First-principles data

Formula, Space group, Functional, Root mean square Fermi velocity [10⁵ m/s], a-axis plasma energy ħω_p [eV], "ωp,b [eV]", Plasma energy along the c direction [eV]
Zr6Ni16Si7 G-phase, -, r2SCAN, 1.81, 1.93, 1.93, 1.93
tetragonal ScZrN2, P4/mmm, r2SCAN, 9.43, 6.55, 6.55, 6.50